DFT results

According to r2SCAN, CdB5O7F3 [Cmc21] has an electron density of states mass of 1.0 m_e, an effective density of conduction states at 300 K of 2.7e+19 per cm³, a distance to the next conduction band of 0.62 eV, a hole mass of 4.9 m_e, a hole density of states mass of 4.9 m_e and an effective density of valence states at 300 K of 2.7e+20 per cm³.

According to LDA, B2 CoSi has a net moment of 0.11 μB per atom.

According to r2SCAN, AgMg4PdRh2 [R-3m] has a states at the Fermi level per eV per atom of its element (Rh 4d) of 0.25, a states at the Fermi level per eV per atom of its element (Pd 4d) of 0.13 and a states at the Fermi level per eV per atom of its element (Ag 4d) of 0.040.

At the r2SCAN level, AlLa4Rh [F-43m] shows a log moment slope with log volume of -0.19.

According to r2SCAN with HSE06 band edges, interstitial N in CaSiN2 [Pbca] (in the growth that favours it most) (remark: further charges may be stable) has a formation energy with Fermi level in mid gap of 2.88 eV.

At the r2SCAN level, CaGe3Rh6Sb [P-6m2] shows a states at Fermi level with spin-orbit coupling of 0.32 per eV per atom.

At the r2SCAN level, Na2O3Zn2 [P2_1/c] shows a bulk modulus of 82 GPa.

At the r2SCAN+rVV10 with HSE06 band edges level, a Fm-3m lanthanum monoselenide (100) contact to I-4 zinc indium telluride (100) (remark: this method failed a lab check: a barrier's change between two metals on one substrate) shows an electron barrier of 0.488 eV and a hole barrier of 0.958 eV.

According to r2SCAN with HSE06 band edges, Zr on the La site (Zr(La)) in Ga3LaO7Sr [Cmm2] (in the growth regime where the defect forms most readily) has a formation energy with Fermi level at valence band top (charge +1) of -2.02 eV and a formation energy with Fermi level at valence band top (charge -1) of 6.58 eV.

According to PBEsol+DMFT, CoFe5 [Amm2] has a largest lasting moment of a d shell in the paramagnet of 0.505 μB, a largest instantaneous moment of a d shell of 1.907 μB and a mass enhancement of the quasiparticles of 1.599.

According to PBEsol, FeLiO6Sn2 [R3] (remark: not the ground state) has a largest spin moment on one atom of 3.883 μB.

At the SevenNet-l3i5 (machine-learned potential) level, Ge2La2OY2 [I4/mmm] shows a lowest optical phonon at the zone centre (negative if imaginary) of 60.25 cm⁻¹.

At the r2SCAN level, V5RuGa2 [P-4m2] shows an elastic constant (C11) of 347 GPa, an elastic constant (C12) of 126 GPa, an elastic constant (C13) of 124 GPa, an elastic constant (C33) of 384 GPa, an elastic constant (C44) of 78.0 GPa and an elastic constant (C66) of 67.2 GPa.

At the r2SCAN level, PbVO2(PO4) [P21/c] shows an elastic constant (C11) of 77.0 GPa, an elastic constant (C12) of 57.6 GPa, an elastic constant (C13) of 63.8 GPa, an elastic constant (C22) of 172 GPa, an elastic constant (C23) of 66.2 GPa and an elastic constant (C33) of 139 GPa.

According to r2SCAN, As4BaNi2 [Immm] has a nearest neighbours (Ni–As) of 2.27 Å and a nearest neighbours (Ba–As) of 3.50 Å.

At the r2SCAN+U level, NbO6Sr2W [Fm-3m] shows an energy of formation of -2.93 eV per atom.

According to r2SCAN+rVV10, a P3_121 gallium phosphate (10-10)/R-3c gallium oxide (01-12) stack, fit 2 has a work of separation of 1.10 J/m² and a shortest distance across of 1.83 Å.

According to r2SCAN, AlHfMn2 [Fm-3m] has a nearest neighbours (Mn–Al) of 2.72 Å and a nearest neighbours (Mn–Hf) of 2.72 Å.

At the r2SCAN with HSE06 band edges level, O on the As site (O(As)) in c-AsB shows a transition level above valence band (+1/0) of 0.29 eV and a transition level below conduction band (+1/0) of 1.54 eV.

At the r2SCAN level, Mo4Sc [I4/m] shows a width of hyperbolic range of 0.00 eV and a mean interband ε2 from 800 to 2500 nm of 51.

According to HSE06 + SOC, BaCuAs [P-6m2] has a undoped Seebeck coefficient (600 K) of 282 μV/K and a undoped Seebeck coefficient (900 K) of 189 μV/K.

At the WC level, the (11-20) face of BaBr6Ca2 [P-31m] (film thickness 3.7 Å) (remark: doubtful: it includes the strain energy of another functional's geometry) shows a surface energy of 0.26 J/m².

According to r2SCAN, a random alloy of BaZr0.5Nb0.5O3 [Pm-3m] has a mixing energy of 15.5 meV/atom, an interaction parameter of 0.310 eV per shared site, a net spin moment of 0.04 μB/atom, a density of 6.43 g/cm³ and a volume above Vegard's law of 0.1 %.

According to r2SCAN, Ba and W on each other's sites in Ba2WO5 [Pnma] (charge: 0) has an energy to exchange two nearby atoms of 6.90 eV.